Q: What does WC give for RbO₃Cl [R3m]?
A: The computed smallest direct gap is 4.608 eV.

When Ni3P (Fe3P type, I-4) is measured, the density is 7.7 g/cm³ (298 K).
Q: What does PBEsol give for Ni₃P [R3]?
A: The density is 8.08 g/cm³ and the states at Fermi level is 0.59 per eV per atom.

Q: What does PBEsol, Reuss's bound at 300 K give for AgZn₇ [Fm-3m]?
A: The Reuss bulk modulus at 300 K by PBEsol is 82 GPa.

Q: What does LDA give for B2 MgAg [Pm-3m] (+4.5% biaxial strain in the (001) plane, other dimensions held) (remark: without LO-TO splitting)?
A: The top optical phonon is 190 cm⁻¹.

Task: estimate the AM05 result for MoRu₂Al [Fm-3m].
Answer: energy of formation -0.28 eV per atom

Q: What does r²SCAN give for LaRu₃B₂ [P6/mmm]?
A: The energy of formation is -0.44 eV per atom.

Q: What does HSE06 give for Ba₂SrI₆ [P-3]?
A: The computed band gap is 4.53 eV.

Task: estimate the r2SCAN+rVV10 result for TlPb₄SbO₆ [Cmm2].
Answer: computed least direct gap 1.31 eV

Q: What does r²SCAN give for ordered LiGa₀.₅Al₀.₅Te₂ [I-4]?
A: The density is 4.28 g/cm³, the energy above competing phases is 1 meV/atom and the cohesive energy is 3.13 eV/atom.

Q: What does r²SCAN give for Mo5SiP2 [I4/mcm]?
A: The spin polarisation of the current, negative for the minority spin is 0.0 %, the lowest plasma frequency of any direction is 3.44 eV, the highest plasma frequency of any direction is 4.60 eV, the resistivity times mean free path is 10.6 10⁻¹⁶ Ω m², the resistivity times mean free path, along the best axis is 8.2 10⁻¹⁶ Ω m² and the resistivity times mean free path, along the worst axis is 12.4 10⁻¹⁶ Ω m².

Q: What does RPBE give for the (111) surface of NpGe2Si [P4/mmm]?
A: The adsorption energy of H by RPBE is -0.04 eV, the adsorption energy of CO by RPBE is -0.67 eV and the adsorption energy of H less that of CO by RPBE is 0.63 eV.

Task: estimate the PBEsol result for Mg₁₀GeBi [C2] (+2.4% biaxial strain in the (001) plane).
Answer: density of states within about 0.4 eV of the Fermi level 0.440 states/eV per atom